Calculated properties

barium silver silicide (BaAg4Si2) (Cmmm); r2SCAN; real dielectric function ε_1(633 nm): -1.3; imaginary dielectric function ε_2(633 nm): 12
intermetallic Y3ScMg12 (P4/mmm); r2SCAN; real dielectric function ε_1(633 nm): -5.3; imaginary dielectric function ε_2(633 nm): 10
TiNiP (P-62m); r2SCAN; real dielectric function ε_1(633 nm): 8.6; imaginary dielectric function ε_2(633 nm): 16
palladium silicide (Pd2Si) (P-62m); r2SCAN; real dielectric function ε_1(633 nm): 5.7; imaginary dielectric function ε_2(633 nm): 20
BaCu4S4 (I4/m); r2SCAN; real dielectric function ε_1(633 nm): 1.9; imaginary dielectric function ε_2(633 nm): 1.2
calcium lanthanum rhodium nitride (CaLaRh2N2) (P-4m2); r2SCAN; real dielectric function ε_1(633 nm): 1.8; imaginary dielectric function ε_2(633 nm): 12
Sc6As3TeSe2 (C2/m); r2SCAN; real dielectric function ε_1(633 nm): 6.3; imaginary dielectric function ε_2(633 nm): 6.0
intermetallic YMg2AgAu4 (R-3m); r2SCAN; real dielectric function ε_1(633 nm): -14; imaginary dielectric function ε_2(633 nm): 13
intermetallic LaMgRhSn2 (P4/nmm); r2SCAN; real dielectric function ε_1(633 nm): -0.81; imaginary dielectric function ε_2(633 nm): 20
intermetallic HfZrNi (Fddd); r2SCAN; real dielectric function ε_1(633 nm): -6.2; imaginary dielectric function ε_2(633 nm): 24
ScMo2Al (F-43m); r2SCAN; real dielectric function ε_1(633 nm): -0.23; imaginary dielectric function ε_2(633 nm): 22
intermetallic VMn2Co (P4/mmm); r2SCAN; real dielectric function ε_1(633 nm): 12; imaginary dielectric function ε_2(633 nm): 21
intermetallic Ca2MgIr2Al (Ibam); r2SCAN; real dielectric function ε_1(633 nm): -6.3; imaginary dielectric function ε_2(633 nm): 19
HgCu2GeTe2Se2 (Fmm2); r2SCAN+rVV10; real dielectric function ε_1(633 nm): 8.7; imaginary dielectric function ε_2(633 nm): 7.3
scandium rhodium phosphide (Sc2Rh6P) (Fm-3m); r2SCAN; real dielectric function ε_1(633 nm): 1.5; imaginary dielectric function ε_2(633 nm): 32
NbMoRh6 (P4/mmm); r2SCAN; real dielectric function ε_1(633 nm): 2.8; imaginary dielectric function ε_2(633 nm): 55
intermetallic TiCoRhCu (Pmmm); r2SCAN; real dielectric function ε_1(633 nm): 9.2; imaginary dielectric function ε_2(633 nm): 50
zinc niobium telluride (ZnNb6Te8) (P-3); r2SCAN; real dielectric function ε_1(633 nm): 9.2; imaginary dielectric function ε_2(633 nm): 20
La6C2NCl3 (C2/m); r2SCAN; real dielectric function ε_1(633 nm): 0.76; imaginary dielectric function ε_2(633 nm): 4.1
WMoC2 (Pmm2); r2SCAN; real dielectric function ε_1(633 nm): 20; imaginary dielectric function ε_2(633 nm): 13
yttrium silver magnesium selenide (Y2Ag3MgSe6) (C2/m); r2SCAN; real dielectric function ε_1(633 nm): 6.1; imaginary dielectric function ε_2(633 nm): 0.61
intermetallic Ta3WMo (C2/m); r2SCAN; imaginary dielectric function ε_2(633 nm): 22
intermetallic MgAuZn3 (P2_1/m); r2SCAN; real dielectric function ε_1(633 nm): -24; imaginary dielectric function ε_2(633 nm): 26
intermetallic TiRuPtGa (I-4m2); r2SCAN; real dielectric function ε_1(633 nm): 17; imaginary dielectric function ε_2(633 nm): 25
intermetallic Y5Cu4Au (P4/mmm); r2SCAN; real dielectric function ε_1(633 nm): -3.5; imaginary dielectric function ε_2(633 nm): 5.4
ZrCu7In5 (Imm2); r2SCAN; real dielectric function ε_1(633 nm): -3.3; imaginary dielectric function ε_2(633 nm): 19
intermetallic Co2NiPtAl4 (R-3m); r2SCAN; real dielectric function ε_1(633 nm): 4.0; imaginary dielectric function ε_2(633 nm): 9.9
intermetallic LaNiRh2Ga4 (R-3m); r2SCAN; real dielectric function ε_1(633 nm): -2.6; imaginary dielectric function ε_2(633 nm): 15
intermetallic MgZn4Ga5 (C2/m); r2SCAN; real dielectric function ε_1(633 nm): -21; imaginary dielectric function ε_2(633 nm): 41
intermetallic Zr3Ir2PdZn3 (P-62m); r2SCAN; real dielectric function ε_1(633 nm): 4.0; imaginary dielectric function ε_2(633 nm): 17
intermetallic YPt2Zn3 (Immm); r2SCAN; real dielectric function ε_1(633 nm): -7.9; imaginary dielectric function ε_2(633 nm): 15
SrMgZn17 (R3m); r2SCAN; real dielectric function ε_1(633 nm): -22; imaginary dielectric function ε_2(633 nm): 35